Computed values

Compound  Symmetry  Theory  Electron DOS effective mass [m₀]  Effective density of states in the conduction band at room temperature [per cm³]  Energy separation between the two lowest conduction bands [eV]  Effective mass of holes [m₀]  Valence-band density-of-states effective mass [m₀]  Effective density of states in the valence band at room temperature [per cm³]
Zr6CI12  R-3  r2SCAN+rVV10  3.6  1.7e+20  0.05  1.7  5.0  2.8e+20